Computed values

Formula & Symmetry & System & Method & Largest ratio of power factor to scattering time at 300 K [×10¹⁰ W/(m K² s)] & Largest ratio of power factor to scattering time at 600 K [×10¹⁰ W/(m K² s)] & Largest ratio of power factor to scattering time at 900 K [×10¹⁰ W/(m K² s)] \\
\hline
cristobalite-type boron phosphate & - & valence-band holes & r2SCAN + SOC & 37 & 36 & 31 \\
BaAu2SiSe3S & P1 & electrons & HSE06 + SOC & 2.8 & 9.9 & 20 \\